Calculated properties

[r2SCAN] Y3Ni2Cu in #123: hyperbolic window width = 0.00 eV, absorptive part ε2 of the interband dielectric function averaged from 800 to 2500 nm = 20
[r2SCAN+U] Sr2YMnO5 in P21/m: maximum local magnetic moment = 3.17 μB, magnetisation μ0M = 0.00 T, E(lowest non-FM order) − E(FM) = -13 meV per magnetic atom
[r2SCAN+rVV10] CsTlZn2Cl8 in #148: EFG Vzz (Cs) = 5.29 ×10²¹ V/m², quadrupole asymmetry parameter for cesium = 0.00, absolute value of the nuclear quadrupole coupling constant of cesium = 0.439 MHz, max. NQR freq. (Cs) = 0.094 MHz, EFG Vzz (Tl) = -0.77 ×10²¹ V/m², quadrupole asymmetry parameter for thallium = 0.00
[r2SCAN] PtCu2Au5 in #55: ρλ along the worst axis = 13.4 ×10⁻¹⁶ Ω m²